Calculated properties

* Li10Se4S (R-3m): r²SCAN formation energy from the elements -1.44 eV per atom
* Mg2IrAl3 (P63/mmc): r²SCAN+rVV10 formation energy from the elements -0.48 eV per atom